Computed values

[HSE06+SOC] Sr3AlHO4 (I4/mcm), holes: 300 K Seebeck coefficient when doped to 1e+18 carriers per cubic centimeter = 505 μV/K, 300 K Seebeck coefficient when doped to 1e+19 carriers per cubic centimeter = 311 μV/K, 300 K Seebeck coefficient when doped to 1e+20 carriers per cubic centimeter = 153 μV/K, 300 K Seebeck coefficient when doped to 1e+21 carriers per cubic centimeter = 89 μV/K
[HSE06+SOC] Be2Ge2As3P (C2, monoclinic), electrons: 300 K Seebeck coefficient when doped to 1e+18 carriers per cubic centimeter = -420 μV/K, 300 K Seebeck coefficient when doped to 1e+19 carriers per cubic centimeter = -232 μV/K, 300 K Seebeck coefficient when doped to 1e+20 carriers per cubic centimeter = -90 μV/K, 300 K Seebeck coefficient when doped to 1e+21 carriers per cubic centimeter = -37 μV/K
[r²SCAN+SOC] SnMg2GeN4 (Pmn2_1, orthorhombic), holes: 300 K Seebeck coefficient when doped to 1e+18 carriers per cubic centimeter = 679 μV/K, 300 K Seebeck coefficient when doped to 1e+19 carriers per cubic centimeter = 481 μV/K, 300 K Seebeck coefficient when doped to 1e+20 carriers per cubic centimeter = 290 μV/K, 300 K Seebeck coefficient when doped to 1e+21 carriers per cubic centimeter = 136 μV/K
[HSE06+SOC] WV2O8 (Cm, monoclinic), electrons: 300 K Seebeck coefficient when doped to 1e+18 carriers per cubic centimeter = -623 μV/K, 300 K Seebeck coefficient when doped to 1e+19 carriers per cubic centimeter = -426 μV/K, 300 K Seebeck coefficient when doped to 1e+20 carriers per cubic centimeter = -234 μV/K, 300 K Seebeck coefficient when doped to 1e+21 carriers per cubic centimeter = -75 μV/K
[r²SCAN+SOC] AgGeF5 (C2/c), holes (remark: The holes are so heavy that they may hop rather than move in bands, which the calculation assumes): 300 K Seebeck coefficient when doped to 1e+18 carriers per cubic centimeter = 865 μV/K, 300 K Seebeck coefficient when doped to 1e+19 carriers per cubic centimeter = 667 μV/K, 300 K Seebeck coefficient when doped to 1e+20 carriers per cubic centimeter = 468 μV/K, 300 K Seebeck coefficient when doped to 1e+21 carriers per cubic centimeter = 268 μV/K
[HSE06+SOC] ZnSiAsP (Cc), electrons: 300 K Seebeck coefficient when doped to 1e+18 carriers per cubic centimeter = -413 μV/K, 300 K Seebeck coefficient when doped to 1e+19 carriers per cubic centimeter = -233 μV/K, 300 K Seebeck coefficient when doped to 1e+20 carriers per cubic centimeter = -116 μV/K, 300 K Seebeck coefficient when doped to 1e+21 carriers per cubic centimeter = -33 μV/K
[HSE06+SOC] Mo2HfO8 (P-3m1, trigonal), electrons: 300 K Seebeck coefficient when doped to 1e+18 carriers per cubic centimeter = -542 μV/K, 300 K Seebeck coefficient when doped to 1e+19 carriers per cubic centimeter = -347 μV/K, 300 K Seebeck coefficient when doped to 1e+20 carriers per cubic centimeter = -172 μV/K, 300 K Seebeck coefficient when doped to 1e+21 carriers per cubic centimeter = -65 μV/K
[r²SCAN+SOC] KSrAsO4·8H2O (I4_1md, tetragonal), holes (remark: The holes are so heavy that they may hop rather than move in bands, which the calculation assumes): 300 K Seebeck coefficient when doped to 1e+18 carriers per cubic centimeter = 754 μV/K, 300 K Seebeck coefficient when doped to 1e+19 carriers per cubic centimeter = 556 μV/K, 300 K Seebeck coefficient when doped to 1e+20 carriers per cubic centimeter = 358 μV/K, 300 K Seebeck coefficient when doped to 1e+21 carriers per cubic centimeter = 163 μV/K
[HSE06+SOC] CsLiSO3·2H2O (Cm, monoclinic), holes: 300 K Seebeck coefficient when doped to 1e+18 carriers per cubic centimeter = 734 μV/K, 300 K Seebeck coefficient when doped to 1e+19 carriers per cubic centimeter = 536 μV/K, 300 K Seebeck coefficient when doped to 1e+20 carriers per cubic centimeter = 340 μV/K, 300 K Seebeck coefficient when doped to 1e+21 carriers per cubic centimeter = 152 μV/K
[r²SCAN+SOC] LuRbSe2 (R-3m, rhombohedral), electrons: 300 K Seebeck coefficient when doped to 1e+18 carriers per cubic centimeter = -526 μV/K, 300 K Seebeck coefficient when doped to 1e+19 carriers per cubic centimeter = -329 μV/K, 300 K Seebeck coefficient when doped to 1e+20 carriers per cubic centimeter = -148 μV/K, 300 K Seebeck coefficient when doped to 1e+21 carriers per cubic centimeter = -40 μV/K
[HSE06+SOC] HgAg2GeTe4 (I-4, tetragonal), holes: 300 K Seebeck coefficient when doped to 1e+18 carriers per cubic centimeter = 432 μV/K, 300 K Seebeck coefficient when doped to 1e+19 carriers per cubic centimeter = 241 μV/K, 300 K Seebeck coefficient when doped to 1e+20 carriers per cubic centimeter = 94 μV/K, 300 K Seebeck coefficient when doped to 1e+21 carriers per cubic centimeter = 29 μV/K
[HSE06+SOC] TiCoBi (F-43m), electrons: 300 K Seebeck coefficient when doped to 1e+18 carriers per cubic centimeter = -639 μV/K, 300 K Seebeck coefficient when doped to 1e+19 carriers per cubic centimeter = -441 μV/K, 300 K Seebeck coefficient when doped to 1e+20 carriers per cubic centimeter = -246 μV/K, 300 K Seebeck coefficient when doped to 1e+21 carriers per cubic centimeter = -84 μV/K
[r²SCAN+SOC] HfIn3Y3Se8 (R-3m, rhombohedral), electrons (remark: The undoped crystal's own electrons and holes change the coefficient by 10 μV/K or more up to 10¹⁹ per cm³ at 600 K and up to 10¹⁹ at 900 K, and the second set's often at heavier doping and lower temperature too. Those values, of which some even have their sign reversed, hang on the gap, and on giving electrons and holes the same relaxation time. r2SCAN usually makes a gap too narrow. HSE06 gives these bands a gap of 0.60 eV): 300 K Seebeck coefficient when doped to 1e+18 carriers per cubic centimeter = -485 μV/K, 300 K Seebeck coefficient when doped to 1e+19 carriers per cubic centimeter = -291 μV/K, 300 K Seebeck coefficient when doped to 1e+20 carriers per cubic centimeter = -117 μV/K, 300 K Seebeck coefficient when doped to 1e+21 carriers per cubic centimeter = -23 μV/K
[r²SCAN+SOC] phenacite-type Zn2GeO4, holes (remark: The holes are so heavy that they may hop rather than move in bands, which the calculation assumes): 300 K Seebeck coefficient when doped to 1e+18 carriers per cubic centimeter = 765 μV/K, 300 K Seebeck coefficient when doped to 1e+19 carriers per cubic centimeter = 567 μV/K, 300 K Seebeck coefficient when doped to 1e+20 carriers per cubic centimeter = 369 μV/K, 300 K Seebeck coefficient when doped to 1e+21 carriers per cubic centimeter = 176 μV/K
[HSE06+SOC] C10H12CdN4O4 (P-1, triclinic), electrons: 300 K Seebeck coefficient when doped to 1e+18 carriers per cubic centimeter = -644 μV/K, 300 K Seebeck coefficient when doped to 1e+19 carriers per cubic centimeter = -446 μV/K, 300 K Seebeck coefficient when doped to 1e+20 carriers per cubic centimeter = -251 μV/K, 300 K Seebeck coefficient when doped to 1e+21 carriers per cubic centimeter = -74 μV/K
[HSE06+SOC] ordered Hg0.5Zn0.5Te (Pmn2_1, orthorhombic), holes: 300 K Seebeck coefficient when doped to 1e+18 carriers per cubic centimeter = 378 μV/K, 300 K Seebeck coefficient when doped to 1e+19 carriers per cubic centimeter = 204 μV/K, 300 K Seebeck coefficient when doped to 1e+20 carriers per cubic centimeter = 94 μV/K, 300 K Seebeck coefficient when doped to 1e+21 carriers per cubic centimeter = 24 μV/K
[HSE06+SOC] Ca5Mo2N7 (P-1), holes: 300 K Seebeck coefficient when doped to 1e+18 carriers per cubic centimeter = 675 μV/K, 300 K Seebeck coefficient when doped to 1e+19 carriers per cubic centimeter = 476 μV/K, 300 K Seebeck coefficient when doped to 1e+20 carriers per cubic centimeter = 277 μV/K, 300 K Seebeck coefficient when doped to 1e+21 carriers per cubic centimeter = 74 μV/K
[HSE06+SOC] Ir2CaP2 (P3_221, trigonal), holes: 300 K Seebeck coefficient when doped to 1e+18 carriers per cubic centimeter = 603 μV/K, 300 K Seebeck coefficient when doped to 1e+19 carriers per cubic centimeter = 406 μV/K, 300 K Seebeck coefficient when doped to 1e+20 carriers per cubic centimeter = 224 μV/K, 300 K Seebeck coefficient when doped to 1e+21 carriers per cubic centimeter = 78 μV/K
[r²SCAN+SOC] Ca4CN4 (Pnma, orthorhombic), electrons: 300 K Seebeck coefficient when doped to 1e+18 carriers per cubic centimeter = -424 μV/K, 300 K Seebeck coefficient when doped to 1e+19 carriers per cubic centimeter = -232 μV/K, 300 K Seebeck coefficient when doped to 1e+20 carriers per cubic centimeter = -81 μV/K
[HSE06] scheelite-type PrAsO4, holes: 300 K Seebeck coefficient when doped to 1e+18 carriers per cubic centimeter = 769 μV/K, 300 K Seebeck coefficient when doped to 1e+19 carriers per cubic centimeter = 570 μV/K, 300 K Seebeck coefficient when doped to 1e+20 carriers per cubic centimeter = 373 μV/K, 300 K Seebeck coefficient when doped to 1e+21 carriers per cubic centimeter = 184 μV/K
[r²SCAN+SOC] SnZnSr (P6_3/mmc, hexagonal), electrons (remark: The undoped crystal's own electrons and holes change the coefficient by 10 μV/K or more up to 10²¹ per cm³ at 300 K, up to 10²¹ at 600 K and up to 10²¹ at 900 K, and the second set's often at heavier doping and lower temperature too. Those values hang on the overlap, and on giving electrons and holes the same relaxation time. r2SCAN can close a real gap. HSE06 gives these bands no gap): 300 K Seebeck coefficient when doped to 1e+18 carriers per cubic centimeter = -21 μV/K, 300 K Seebeck coefficient when doped to 1e+19 carriers per cubic centimeter = -22 μV/K, 300 K Seebeck coefficient when doped to 1e+20 carriers per cubic centimeter = -31 μV/K, 300 K Seebeck coefficient when doped to 1e+21 carriers per cubic centimeter = -53 μV/K
[r²SCAN+SOC] Bi2Pd2HfMg (I-42d, tetragonal), electrons (remark: The undoped crystal's own electrons and holes change the coefficient by 10 μV/K or more up to 10¹⁹ per cm³ at 300 K, up to 10²⁰ at 600 K and up to 10²⁰ at 900 K, and the second set's often at heavier doping and lower temperature too. Those values, of which some even have their sign reversed, hang on the overlap, and on giving electrons and holes the same relaxation time. HSE06 gives these bands no gap): 300 K Seebeck coefficient when doped to 1e+18 carriers per cubic centimeter = 32 μV/K, 300 K Seebeck coefficient when doped to 1e+19 carriers per cubic centimeter = -4 μV/K, 300 K Seebeck coefficient when doped to 1e+20 carriers per cubic centimeter = -88 μV/K, 300 K Seebeck coefficient when doped to 1e+21 carriers per cubic centimeter = -59 μV/K
[HSE06+SOC] TaGaCaO5 (C2/c, monoclinic), electrons: 300 K Seebeck coefficient when doped to 1e+18 carriers per cubic centimeter = -482 μV/K, 300 K Seebeck coefficient when doped to 1e+19 carriers per cubic centimeter = -288 μV/K, 300 K Seebeck coefficient when doped to 1e+20 carriers per cubic centimeter = -121 μV/K, 300 K Seebeck coefficient when doped to 1e+21 carriers per cubic centimeter = -57 μV/K
[r²SCAN+SOC] K2CdPb (Cmcm), holes (remark: The undoped crystal's own electrons and holes change the coefficient by 10 μV/K or more up to 10¹⁸ per cm³ at 300 K, up to 10²⁰ at 600 K and up to 10²⁰ at 900 K, and the second set's often at heavier doping and lower temperature too. Those values, of which some even have their sign reversed, hang on the gap, and on giving electrons and holes the same relaxation time. r2SCAN usually makes a gap too narrow. HSE06 gives these bands a gap of 0.36 eV): 300 K Seebeck coefficient when doped to 1e+18 carriers per cubic centimeter = 338 μV/K, 300 K Seebeck coefficient when doped to 1e+19 carriers per cubic centimeter = 429 μV/K, 300 K Seebeck coefficient when doped to 1e+20 carriers per cubic centimeter = 242 μV/K, 300 K Seebeck coefficient when doped to 1e+21 carriers per cubic centimeter = 88 μV/K